Computed values

compound & space group & theory & ΔE (1st peak − 1st inflection point) [eV] \\
\hline
Cu3(OH)2F4 & P2_1/c & r2SCAN & 0.4 \\